First-principles data

| Formula | Symmetry | Method | Result |
|---|---|---|---|
| SrHf4(AsO4)6 | R-3 | DFT (r2SCAN) | Cv (T = 50 K) 133 J/(mol K); Cv (T = 100 K) 301 J/(mol K); Cv (T = 200 K) 518 J/(mol K); Cv (T = 298 K) 637 J/(mol K); Cv (T = 600 K) 788 J/(mol K); Cv (T = 1000 K) 840 J/(mol K) |
| Pd6In2SnSb | P-6m2 | PBEsol+DMFT | electronic specific heat coefficient Cel/T 11.59 mJ/(mol K²) |
| V7W | R-3m | r2SCAN+DMFT at 600 K with a fixed double counting | spectral weight on magnetic ions normalised to the total at the poorer edge of the DMFT energy gap, assigned 0 if there is no gap or a broad band sets it 0.00 %; electronic heat capacity coefficient by DMFT 35.52 mJ/(mol K²) |
| SrCuAuGe2 | I-4m2 | DFT (r2SCAN) | E above hull 17 meV per atom; atomization energy per atom 3.82 eV/atom; DOS at the Fermi level 0.29 per eV per atom; unrenormalised electronic heat capacity coefficient 3.45 mJ/(mol K²); density ρ 8.20 g/cm^3; ΔEf with SOC -0.459 eV/atom |